DFT results

When B2AsSb (P-4m2) is calculated with PBE, the lowest Γ-point phonon frequency excluding acoustic modes (imaginary reported as negative) is 156.4 cm-1.

When orthorhombic gallium indium antimonide (GaInSb$_2$) (C222) is calculated with PBEsol, the lowest Γ-point phonon frequency excluding acoustic modes (imaginary reported as negative) is 25.03 cm-1.

We ran PET-OMat-S+D3(BJ) (machine-learned potential) on TiCoBi (F-43m) and found that its lowest Γ-point phonon frequency excluding acoustic modes (imaginary reported as negative) is 214.6 cm-1, its average lattice thermal conductivity at 300 K is 31.94 W m-1 K-1 and its directionally averaged lattice thermal conductivity at 300 K without isotope scattering is 32.69 W m-1 K-1.

We ran PBEsol on rhombohedral KBrO$_3$ (R3m) and found that its lowest Γ-point phonon frequency excluding acoustic modes (imaginary reported as negative) is 98.63 cm-1.

When 2H-Ag ([1-100] axis strained uniaxially by +2%) is calculated with PBEsol, the lowest Γ-point phonon frequency excluding acoustic modes (imaginary reported as negative) is 70.64 cm-1, the electron-phonon coupling parameter is 0.144 and the electronic mean free path at T = 300 K is 43.48 nm. When unstrained Ag (Fm-3m) is measured, the electron–phonon coupling constant is 0.1 (empirical, from tunnelling, Tc and specific heat).

We ran PET-MAD-S 1.6 (machine-learned potential) on cubic LiCrRu$_2$ intermetallic (Fm-3m) ((001)-plane biaxial strain: -1%) and found that its lowest Γ-point phonon frequency excluding acoustic modes (imaginary reported as negative) is 153.6 cm-1.

When D022 TaAl$_3$ (I4/mmm) is calculated with EAM (force field), the lowest Γ-point phonon frequency excluding acoustic modes (imaginary reported as negative) is 111.5 cm-1.

When CsCl-type RuSi (Pm-3m) (-1.5% uniaxial strain along [110]) is calculated with PBEsol, the lowest Γ-point phonon frequency excluding acoustic modes (imaginary reported as negative) is 209.7 cm-1.

We ran SevenNet-0 (machine-learned potential) on TiNbAl2 (I-4m2) and found that its lowest Γ-point phonon frequency excluding acoustic modes (imaginary reported as negative) is 118.4 cm-1.

When In2GaPAs2 (I-4m2) is calculated with SevenNet-0 (machine-learned potential), the lowest Γ-point phonon frequency excluding acoustic modes (imaginary reported as negative) is 63.15 cm-1.

We ran PBEsol on B1 LaS ((001)-plane biaxial strain: -2.4%) and found that its lowest Γ-point phonon frequency excluding acoustic modes (imaginary reported as negative) is 260.6 cm-1 and its electronic mean free path at T = 300 K is 8.935 nm.

When TiNiGe half-Heusler is calculated with PET-OMat-S (machine-learned potential), the lowest Γ-point phonon frequency excluding acoustic modes (imaginary reported as negative) is 235.1 cm-1, the average lattice thermal conductivity at 300 K is 19.35 W m-1 K-1 and the directionally averaged lattice thermal conductivity at 300 K without isotope scattering is 21.42 W m-1 K-1.

When trigonal CdAs$_2$O$_6$ (P-31m) (under an applied pressure of 3 GPa) is calculated with PBEsol, the lowest Γ-point phonon frequency excluding acoustic modes (imaginary reported as negative) is 132.3 cm-1, the average lattice thermal conductivity at 300 K is 11.65 W m-1 K-1, the in-plane (⊥ c) lattice thermal conductivity at 300 K is 13.95 W m-1 K-1, the lattice contribution to the c-axis thermal conductivity at 300 K is 7.059 W m-1 K-1 and the directionally averaged lattice thermal conductivity at 300 K without isotope scattering is 11.82 W m-1 K-1.

We ran r2SCAN on AlB2-type YB$_2$ ([11-20] axis strained uniaxially by +2%) and found that its lowest Γ-point phonon frequency excluding acoustic modes (imaginary reported as negative) is 350.2 cm-1, its electron-phonon coupling parameter is 0.424 and its electronic mean free path at T = 300 K is 9.246 nm.

We ran r2SCAN on monoclinic Cd$_2$HgS$_2$Se (Cm) and found that its lowest Γ-point phonon frequency excluding acoustic modes (imaginary reported as negative) is 28.99 cm-1.

We ran LDA on delafossite CuInO$_2$ (R-3m) and found that its lowest Γ-point phonon frequency excluding acoustic modes (imaginary reported as negative) is 120.8 cm-1.

We ran MACE-MPA-0 (machine-learned potential) on hexagonal TiAl intermetallic (P-6m2) and found that its lowest Γ-point phonon frequency excluding acoustic modes (imaginary reported as negative) is 155.9 cm-1.

We ran PBEsol on cubic MgAl intermetallic (Fd-3m) and found that its lowest Γ-point phonon frequency excluding acoustic modes (imaginary reported as negative) is 163.0 cm-1.

We ran PBEsol on vacancy-ordered double perovskite PtRb2Cl6 and found that its lowest Γ-point phonon frequency excluding acoustic modes (imaginary reported as negative) is 45.27 cm-1.

When α-quartz SiO$_2$ ((0001)-plane biaxial strain: +2%) is calculated with PBEsol, the lowest Γ-point phonon frequency excluding acoustic modes (imaginary reported as negative) is 107.4 cm-1.

When tetragonal TiAgRu$_2$ intermetallic (I-4m2) is calculated with PET-OMat-S (machine-learned potential), the lowest Γ-point phonon frequency excluding acoustic modes (imaginary reported as negative) is 69.43 cm-1.

We ran LDA on ω-Ti and found that its lowest Γ-point phonon frequency excluding acoustic modes (imaginary reported as negative) is 136.0 cm-1.

We ran WC on Rb2PtC2 (P-3m1) (on the lattice of Cs2PtC2) and found that its lowest Γ-point phonon frequency excluding acoustic modes (imaginary reported as negative) is 30.17 cm-1.

When nickeline (NiAs) (P6$_3$/mmc) ([0001] axis strained uniaxially by -1.5%) is calculated with PBEsol, the lowest Γ-point phonon frequency excluding acoustic modes (imaginary reported as negative) is 111.8 cm-1, the ab-plane electron-phonon resistivity at 300 K is 16.82 μΩ·cm, the phonon-limited resistivity along the c axis at 300 K is 18.38 μΩ·cm, the electron-phonon coupling parameter is 0.580 and the electronic mean free path at T = 300 K is 5.176 nm. Experiment gives unstrained NiAs (niccolite, P63/mmc) a resistivity of 200 μΩ cm (natural mineral sample).

We ran PET-OMAD-S (machine-learned potential) on cristobalite-type BPO$_4$ (I-4) and found that its lowest Γ-point phonon frequency excluding acoustic modes (imaginary reported as negative) is 223.1 cm-1, its average lattice thermal conductivity at 300 K is 46.07 W m-1 K-1, its in-plane (⊥ c) lattice thermal conductivity at 300 K is 49.04 W m-1 K-1, its lattice contribution to the c-axis thermal conductivity at 300 K is 40.12 W m-1 K-1 and its directionally averaged lattice thermal conductivity at 300 K without isotope scattering is 46.27 W m-1 K-1.

We ran PBEsol on 3R-AgInO$_2$ and found that its lowest Γ-point phonon frequency excluding acoustic modes (imaginary reported as negative) is 84.17 cm-1 and its in-plane (⊥ c) lattice thermal conductivity at 300 K is 15.18 W m-1 K-1.

We ran PET-OMAD-S+D3(BJ) (machine-learned potential) on tetragonal gallium aluminum antimonide (GaAlSb$_2$) (P-4m2) (under an applied pressure of 4 GPa) and found that its lowest Γ-point phonon frequency excluding acoustic modes (imaginary reported as negative) is 39.36 cm-1, its average lattice thermal conductivity at 300 K is 18.54 W m-1 K-1, its in-plane (⊥ c) lattice thermal conductivity at 300 K is 18.52 W m-1 K-1, its lattice contribution to the c-axis thermal conductivity at 300 K is 18.58 W m-1 K-1 and its directionally averaged lattice thermal conductivity at 300 K without isotope scattering is 18.84 W m-1 K-1.

When beta-Sn ((001)-plane biaxial strain: -2.4%) is calculated with PET-OMAD-S (machine-learned potential), the lowest Γ-point phonon frequency excluding acoustic modes (imaginary reported as negative) is 46.66 cm-1.

When rhombohedral potassium yttrium sulfide (KYS$_2$) (R-3m) is calculated with PBEsol, the lowest Γ-point phonon frequency excluding acoustic modes (imaginary reported as negative) is 106.7 cm-1, the average lattice thermal conductivity at 300 K is 4.938 W m-1 K-1, the in-plane (⊥ c) lattice thermal conductivity at 300 K is 5.961 W m-1 K-1, the lattice contribution to the c-axis thermal conductivity at 300 K is 2.893 W m-1 K-1 and the directionally averaged lattice thermal conductivity at 300 K without isotope scattering is 4.977 W m-1 K-1.

When trigonal scandium indium aluminum nitride (ScInAlN$_3$) (P3m1) (uniaxial strain ∥ [0001]: +3%, transverse dimensions constant) is calculated with PET-OMat-S (machine-learned potential), the lowest Γ-point phonon frequency excluding acoustic modes (imaginary reported as negative) is 108.2 cm-1.

When tetragonal TiTaAl$_2$ intermetallic (P4/mmm) is calculated with PBEsol, the lowest Γ-point phonon frequency excluding acoustic modes (imaginary reported as negative) is 132.6 cm-1, the ab-plane electron-phonon resistivity at 300 K is 15.80 μΩ·cm, the phonon-limited resistivity along the c axis at 300 K is 16.88 μΩ·cm, the electron-phonon coupling parameter is 0.385 and the electronic mean free path at T = 300 K is 6.923 nm.

We ran CHGNet 0.3.0 (machine-learned potential) on rhombohedral GeTe ((11-20)-plane biaxial strain: +2%) (remark: doubtful) and found that its lowest Γ-point phonon frequency excluding acoustic modes (imaginary reported as negative) is 49.77 cm-1.